Within r2SCAN meta-GGA, LaMgAl intermetallic in Imma, no. 74 is found to have a states at the Fermi level of 0.48 per eV per atom. Within HSE06 hybrid DFT, the indium aluminum oxide InAlO₃ in R3m, no. 160 (uniaxially strained by +0.5% along [112̄0]) is found to have a calculated smallest direct gap of 4.141 eV.